First-principles data

PBEsol predicts that CaFe2O4-type O4Sc2Sr has a unit cell volume (28 atoms) of 342.7 Å³.
WC gives rutile F2Zn (space group P42/mnm) a unit cell volume (6 atoms) of 68.14 Å³.
PBEsol predicts that O4WZn (space group P21/c) has a unit cell volume (12 atoms) of 132.9 Å³.
WC gives C4MoNbW2 (space group Pmm2) a unit cell volume of 84.84 Å³ and a number of atoms in the cell of 8.
r2SCAN+rVV10 gives AgF4Li (space group Cmc21) a unit cell volume of 284.4 Å³ and a number of formula units Z of 4.
HSE06 gives LaMg2Pt2 (space group I4/mmm) a unit cell volume (Z = 2) of 211.7 Å³.
WC gives layered CoLiO2 (space group R-3m) a unit cell volume (hexagonal axes) of 95.48 Å³ and a number of atoms in the cell of 12.
PBEsol predicts that Ga3In3As2Sb4 (space group Cm) has a unit cell volume of 705.9 Å³ and a number of formula units Z of 2.